1. CoReSi3 in Pbcn: r²SCAN net magnetic moment 0.00 μB/formula unit
2. ErRu2Sn in I4/mmm: GGA-PBEsol (remark: another spin order may be lower) net magnetic moment 3.58 μB/formula unit
3. Rh3NbB in Pm-3m: r²SCAN (remark: the magnetic order is undecided) net magnetic moment 0.97 μB/formula unit
4. SnMg2SiP4 in I-4: r²SCAN+rVV10 net magnetic moment 0.00 μB/formula unit
5. Mg3PN in Pm-3m: r²SCAN net magnetic moment 0.00 μB/formula unit
6. VZr3Hf2N6 in P-62m: LDA net magnetic moment 0.00 μB/formula unit
7. Al2Mn2SrO7 in C2/c: r²SCAN (remark: another spin order may be lower) net magnetic moment 7.99 μB/formula unit
8. InGeSe3 in P-31m: r²SCAN+rVV10 net magnetic moment 0.00 μB/formula unit
9. RbHf3N4 in P63mc: r²SCAN (remark: the magnetic order is undecided) net magnetic moment 0.47 μB/formula unit
10. CeRh2Si in Cmcm: r²SCAN (remark: the magnetic order is undecided) net magnetic moment 0.00 μB/formula unit
11. Ir4SrGe6 in I-42m: r²SCAN net magnetic moment 0.00 μB/formula unit
12. VGaO4 in I-4: r²SCAN net magnetic moment 0.00 μB/formula unit
13. PdSr4O5 in I4/m: r²SCAN+rVV10 net magnetic moment 0.00 μB/formula unit
14. PaS3O12 in P6_3/m: r²SCAN net magnetic moment 1.00 μB/formula unit
15. MnCsAs2Te7 in C2: HSE (remark: another spin order may be lower) net magnetic moment 3.03 μB/formula unit
16. Ba6Y2Al4O15 in P2/c: r²SCAN net magnetic moment 0.00 μB/formula unit